We ran r²SCAN on Zr$_4$Co$_4$Ge$_7$ (space group I4/mmm) and found that its E$_{hull}$ is 0.0 meV per atom, its E$_{coh}$ is 5.15 eV atom⁻¹, its density of states at the Fermi level is 0.44 per eV per atom, its unenhanced Sommerfeld coefficient γ is 15.5 mJ/(mol K²) and its density ρ is 8.11 g/cm^3. When BaZnSi (space group P6$_3$/mmc) is calculated with r²SCAN, the S$_{vib}$(50 K) is 15.6 J/(mol K), the S$_{vib}$(100 K) is 44.4 J/(mol K), the S$_{vib}$(200 K) is 86.7 J/(mol K), the S$_{vib}$(298 K) is 114.3 J/(mol K), the S$_{vib}$(600 K) is 165.3 J/(mol K) and the S$_{vib}$(1000 K) is 203.1 J/(mol K). When CsCl-type CoGa (external pressure of 15 GPa) is calculated with PBEsol+DMFT, the Sommerfeld coefficient γ is 3.152 mJ/(mol K²). When GdFe$_4$B (space group P6/mmm) is calculated with r²SCAN, the E$_{coh}$ is 4.97 eV atom⁻¹, the density of states at the Fermi level is 0.39 per eV per atom, the unenhanced Sommerfeld coefficient γ is 5.52 mJ/(mol K²) and the density ρ is 8.18 g/cm^3. We ran r²SCAN on CaZn$_2$Ga$_2$ (space group I4/mmm) and found that its E$_{hull}$ is 38 meV per atom, its E$_{coh}$ is 2.51 eV atom⁻¹, its density of states at the Fermi level is 0.33 per eV per atom, its unenhanced Sommerfeld coefficient γ is 3.85 mJ/(mol K²) and its density ρ is 5.48 g/cm^3. We ran PBEsol+DMFT on WMn$_2$Pt (space group P4/mmm) (+1.6% uniaxial deformation along [110]) and found that its Sommerfeld coefficient γ is 29.580 mJ/(mol K²). When Sr$_2$Ca$_2$Ag$_{15}$ (space group R$\bar{3}$m) is calculated with r²SCAN, the E$_{hull}$ is 56 meV per atom, the E$_{coh}$ is 2.83 eV atom⁻¹, the density of states at the Fermi level is 0.38 per eV per atom, the unenhanced Sommerfeld coefficient γ is 16.9 mJ/(mol K²) and the density ρ is 7.75 g/cm^3. When CaLaZnSn (space group F$\bar{4}$3m) is calculated with r²SCAN, the E$_{hull}$ is 117 meV per atom, the E$_{coh}$ is 3.26 eV atom⁻¹, the density of states at the Fermi level is 0.76 per eV per atom, the unenhanced Sommerfeld coefficient γ is 7.16 mJ/(mol K²), the density ρ is 5.42 g/cm^3 and the ΔH$_f$ (incl. SOC) is -0.570 eV atom⁻¹. We ran PBEsol+DMFT on V$_3$RuN (space group Pm$\bar{3}$m) and found that its Sommerfeld coefficient γ is 12.690 mJ/(mol K²). We ran PBEsol+DMFT on Ni2GeS4 (space group I-42m) and found that its Sommerfeld coefficient γ is 18.851 mJ/(mol K²). When Y3Te2S (space group I4/mmm) is calculated with r2SCAN+rVV10, the E$_{hull}$ is 94 meV per atom, the E$_{coh}$ is 5.27 eV atom⁻¹, the density of states at the Fermi level is 0.39 per eV per atom, the unenhanced Sommerfeld coefficient γ is 5.52 mJ/(mol K²), the density ρ is 5.79 g/cm^3 and the ΔH$_f$ (incl. SOC) is -1.748 eV atom⁻¹. We ran PBEsol+DMFT on NbB (space group I4$_1$/amd) and found that its Sommerfeld coefficient γ is 1.412 mJ/(mol K²). In the lab, NbB (Cmcm) shows a Sommerfeld coefficient of 1.55 mJ/(mol K²). We ran r2SCAN+rVV10 on CrIrTe (space group Cmcm) and found that its E$_{hull}$ is 84 meV per atom, its E$_{coh}$ is 4.89 eV atom⁻¹, its density of states at the Fermi level is 0.46 per eV per atom, its unenhanced Sommerfeld coefficient γ is 3.27 mJ/(mol K²), its density ρ is 10 g/cm^3 and its ΔH$_f$ (incl. SOC) is -0.267 eV atom⁻¹. We ran r²SCAN on La2Rh3PdGe4 (space group P-4m2) and found that its E$_{hull}$ is 35 meV per atom, its E$_{coh}$ is 5.29 eV atom⁻¹, its density of states at the Fermi level is 0.67 per eV per atom, its unenhanced Sommerfeld coefficient γ is 15.7 mJ/(mol K²) and its density ρ is 8.67 g/cm^3. We ran r²SCAN on Pt$_2$PdGe (space group C2/m) and found that its E$_{hull}$ is 2 meV per atom, its E$_{coh}$ is 5.21 eV atom⁻¹, its density of states at the Fermi level is 0.16 per eV per atom, its unenhanced Sommerfeld coefficient γ is 1.48 mJ/(mol K²), its density ρ is 15.52 g/cm^3 and its ΔH$_f$ (incl. SOC) is -0.344 eV atom⁻¹. We ran r²SCAN on Ca$_3$PtSn$_3$Ge$_2$ (space group P$\bar{6}$2m) and found that its E$_{hull}$ is 41 meV per atom, its E$_{coh}$ is 3.95 eV atom⁻¹, its density of states at the Fermi level is 0.34 per eV per atom, its unenhanced Sommerfeld coefficient γ is 7.20 mJ/(mol K²), its density ρ is 6.35 g/cm^3 and its ΔH$_f$ (incl. SOC) is -0.669 eV atom⁻¹. When Y$_3$ZnN (space group Cmcm) is calculated with r²SCAN, the E$_{hull}$ is 71 meV per atom, the E$_{coh}$ is 4.63 eV atom⁻¹, the density of states at the Fermi level is 0.45 per eV per atom, the unenhanced Sommerfeld coefficient γ is 5.35 mJ/(mol K²) and the density ρ is 5.36 g/cm^3. We ran r²SCAN on Ba$_2$Sr$_7$ (space group P$\bar{3}$m1) and found that its E$_{hull}$ is 0.0 meV per atom, its E$_{coh}$ is 1.87 eV atom⁻¹, its density of states at the Fermi level is 0.60 per eV per atom, its unenhanced Sommerfeld coefficient γ is 12.69 mJ/(mol K²) and its density ρ is 2.80 g/cm^3. We ran r2SCAN+rVV10 on Ba$_7$BiSb$_2$O$_2$ (space group I4/mmm) and found that its E$_{hull}$ is 17 meV per atom, its E$_{coh}$ is 4.23 eV atom⁻¹, its density of states at the Fermi level is 0.38 per eV per atom, its unenhanced Sommerfeld coefficient γ is 10.7 mJ/(mol K²), its density ρ is 5.85 g/cm^3 and its ΔH$_f$ (incl. SOC) is -1.778 eV atom⁻¹. When Ca(PF6)F (space group P-1) is calculated with r²SCAN, the S$_{vib}$(50 K) is 17.1 J/(mol K), the S$_{vib}$(100 K) is 52.2 J/(mol K), the S$_{vib}$(200 K) is 120.6 J/(mol K), the S$_{vib}$(298 K) is 179.1 J/(mol K), the S$_{vib}$(600 K) is 310.5 J/(mol K) and the S$_{vib}$(1000 K) is 418.5 J/(mol K). We ran r2SCAN+rVV10 on TlLuTe$_2$ (space group R$\bar{3}$m) and found that its S$_{vib}$(50 K) is 47.2 J/(mol K), its S$_{vib}$(100 K) is 100.8 J/(mol K), its S$_{vib}$(200 K) is 165.2 J/(mol K), its S$_{vib}$(298 K) is 204.0 J/(mol K), its S$_{vib}$(600 K) is 273.2 J/(mol K) and its S$_{vib}$(1000 K) is 324.0 J/(mol K). When Ti3Mo (space group Fm-3m) is calculated with r²SCAN, the E$_{hull}$ is 57 meV per atom, the E$_{coh}$ is 4.93 eV atom⁻¹, the density of states at the Fermi level is 1.28 per eV per atom, the unenhanced Sommerfeld coefficient γ is 12.08 mJ/(mol K²) and the density ρ is 6.01 g/cm^3. In experiments on Ti0.75Mo0.25 (alloy, β (bcc), Im-3m), the Sommerfeld coefficient is 7 mJ/(mol K²). We ran r²SCAN on Be$_2$PN$_3$ (space group Cmc2$_1$) and found that its S$_{vib}$(50 K) is 0.0 J/(mol K), its S$_{vib}$(100 K) is 2.4 J/(mol K), its S$_{vib}$(200 K) is 17.4 J/(mol K), its S$_{vib}$(298 K) is 40.2 J/(mol K), its S$_{vib}$(600 K) is 109.2 J/(mol K) and its S$_{vib}$(1000 K) is 175.8 J/(mol K). When SrGeS2 (space group Pm) is calculated with r²SCAN, the C$_V$ at 50 K is 30.4 J/(mol K), the C$_V$ at 100 K is 62.8 J/(mol K), the C$_V$ at 200 K is 86.8 J/(mol K), the C$_V$ at 298 K is 93.2 J/(mol K), the C$_V$ at 600 K is 98.0 J/(mol K) and the C$_V$ at 1000 K is 99.2 J/(mol K).